Simulation summary

r2SCAN gives Mo2STe3 (P-3m1) (remark: doubtful: it includes the strain energy of another functional's geometry) a formation energy of -0.42 eV/atom. r2SCAN gives a random solid solution of (YₓGd₁₋ₓ)₂O₃ (x = 0.125) (Ia-3, No. 206) a mean sizes of spin moments in atomic spheres (Gd) of 6.85 μB. vdW-DF-cx gives B2 YMg (Pm-3m, No. 221) an elastic constant C44 of 39.8 GPa and an elastic constant C66 of 39.8 GPa. Measurements on YMg (Pm-3m) find a C44 of 39 GPa. r2SCAN with HSE06 band edges predicts that a V_Cu center in lanthanum copper oxyselenide (P4/nmm, No. 129) (at the chemical potential limit most favorable to the defect) has a formation energy with Fermi level at valence band top (charge 0) of 0.44 eV and a formation energy with Fermi level at valence band top (charge -1) of 0.47 eV. r2SCAN+U+rVV10 predicts that Mg₄VO₅ (I4/m, No. 87) has a bulk modulus of 174 GPa. HSE06 predicts that NaGe₂O₂(AsO₄) (C2/c, No. 15) has a calculated least direct gap of 4.63 eV and a calculated band gap with spin-orbit coupling of 4.62 eV. r2SCAN gives KAuCl₂ (11-20) (P6₃/mmc, No. 194) (12.4-Å-thick slab) a surface energy of 0.12 J/m2. r2SCAN gives Sm₃NiSi₂ (Pnma, No. 62) (remark: 4f moments left out) a log moment slope with log volume of 0.08 and a hydrostatic bulk modulus of 74.6 GPa. r2SCAN+rVV10 predicts that Tl₂Cu₂ThSe₄ (C2/m, No. 12) has a field gradient Vzz (Tl) of -3.49 ×10²¹ V/m², a field gradient's asymmetry (Tl) of 0.49, a field gradient Vzz (Cu) of 1.15 ×10²¹ V/m², a field gradient's asymmetry (Cu) of 0.30, a quadrupole coupling size (Cu) of 6.13 MHz and a highest NQR line (Cu) of 3.11 MHz. r2SCAN predicts that SrRh₂B₂ (Fddd, No. 70) has a formation energy of -0.65 eV/atom. r2SCAN gives KAuTe₂ (P4/mbm, No. 127) an electron effective mass of 0.59 m_e. r2SCAN gives BaNiCu₂ (11-20) (R3m, No. 160) (6.3-Å-thick slab) a density of states within about 0.2 eV of the Fermi level of 0.560 states/eV per atom. PBEsol gives Rb₂SiGeH₆ (Pm, No. 6) a lowest optical phonon at the zone centre (negative if imaginary) of 47.86 cm⁻¹, a mean electronic relative permittivity of 3.902 and a long-wavelength refractive index (mean over directions) of 1.975. r2SCAN+rVV10 predicts that a-Zr₂₆.₅Sr₁₇O₂₉.₄N₂₇.₁ (remark: a learned potential made the glass) has a density of 4.921 g/cm³, a Young's modulus of 84.802 GPa, a mean coordination of the cations of 5.565, a mean bond length of 2.330 Å and a formation energy of -2.494 eV/atom. r2SCAN predicts that Ga₂Se₂S (Cc, No. 9) has an elastic constant (C11) of 54.6 GPa, an elastic constant (C12) of 19.7 GPa, an elastic constant (C13) of 12.1 GPa, an elastic constant (C22) of 64.7 GPa, an elastic constant (C23) of 16.9 GPa and an elastic constant (C33) of 95.4 GPa. r2SCAN+rVV10 with HSE06 band edges predicts that a V_As center in ZnInGeAs₃ (Cm, No. 8) (2a position (0.51, 0, 0.23), optimal growth conditions for forming this defect) (remark: further charges may be stable) has a formation energy with Fermi level in mid gap of 2.06 eV. r2SCAN predicts that Cu₂MnInSe₄ (I-42m, No. 121) has a volume of 23.4 Å³/atom. r2SCAN+rVV10 gives Cs₅PaSe₅ (C2, No. 5) a nearest neighbours (Pa–Se) of 2.70 Å and a nearest neighbours (Cs–Se) of 3.46 Å. r2SCAN gives Y2AgSi3 (Fmmm) a formation energy of -0.68 eV/atom. r2SCAN predicts that MgRuB4 (Pbam) has a reflectance (450 nm) of 39 %, a reflectance (550 nm) of 45 %, a reflectance (633 nm) of 44 % and a reflectance (650 nm) of 44 %. r2SCAN gives FeCu₂Zn₄ (I4/mmm, No. 139) a lowest optical phonon at the zone centre (negative if imaginary) of 73.26 cm⁻¹. r2SCAN gives LaAlGe₂O₇ (P2₁/c, No. 14) a mean Bader basin volume (La) of 17.4 Å³, a mean Bader basin volume (Al) of 3.5 Å³, a mean Bader basin volume (Ge) of 7.7 Å³ and a mean Bader basin volume (O) of 14.4 Å³. r2SCAN + spin-orbit coupling predicts that RbPH (P1, No. 1) has a r2SCAN gap with the coupling of 2.13 eV. r2SCAN+rVV10 predicts that BaCaSnSb₂ (Cmc2₁, No. 36) has an electron effective mass of 0.42 m_e. HSE06 + spin-orbit coupling predicts that hole-type charge carriers in AgInP₂Se₆ (P-31c, No. 163) has a highest power factor over relaxation time (300 K) of 15 ×10¹⁰ W/(m K² s), a highest power factor over relaxation time (600 K) of 25 ×10¹⁰ W/(m K² s) and a highest power factor over relaxation time (900 K) of 29 ×10¹⁰ W/(m K² s). r2SCAN gives Sm₃IrO₇ (Pm, No. 6) (remark: 4f levels left out) an energy above hull of 2 meV/atom, a density of 8.39 g/cm³, a net moment without 4f moments of 0.00 μB per formula unit and a formation energy with spin-orbit coupling of -2.869 eV/atom. Boltzmann equation in PET-MAD, on a structure that the potential relaxed and DFT didn't predicts that CdS2 (Pa-3) (temperature: 300) has a mean lattice thermal conductivity at 300 K by the Boltzmann equation in a learned potential of 3.00 W/(m K), a lattice thermal conductivity in its best direction at 300 K by the Boltzmann equation in a learned potential of 3.00 W/(m K), a lattice thermal conductivity in its worst direction at 300 K by the Boltzmann equation in a learned potential of 3.00 W/(m K), a ratio of the best direction's lattice thermal conductivity to the worst's at 300 K by the Boltzmann equation in a learned potential of 1.00, a mean lattice thermal conductivity with one isotope of each element at 300 K by the Boltzmann equation in a learned potential of 3.02 W/(m K) and a mean width of the phonons, as a share of their frequency, at 300 K by the Boltzmann equation in a learned potential of 3.60 %. MACE-MPA-0 (machine-learned potential) predicts that Mg₂TiCd (P4/mmm, No. 123) (remark: not the ground state) has a lowest optical phonon at the zone centre (negative if imaginary) of 130.0 cm⁻¹. G0W0+BSE predicts that carbon dioxide-I (at 6 GPa) has a binding energy of the lowest direct exciton of 4.116 eV and a refractive index at 589 nm with excitons of 1.555. In the lab, CO2 (solid, Pa-3) at ambient pressure shows a refractive index of 1.41 (at 589 nm). r2SCAN+rVV10 shifted to the HSE06 gap gives LiRhI4 (C2/m) a refractive index at 589 nm (along b) of 3.72, a refractive index at 589 nm (at 48° from a) of 3.65 and a refractive index at 589 nm (at 38° from c) of 3.96. r2SCAN gives Sc₄GeC₂As (P-6m2, No. 187) a formation energy of -0.86 eV/atom. PBEsol predicts that Zr₁₈Mo₈B₃ (C2/m, No. 12) has a density of 7.48 g/cm³, an energy above competing phases of 73 meV/atom and a states at Fermi level of 0.84 per eV per atom.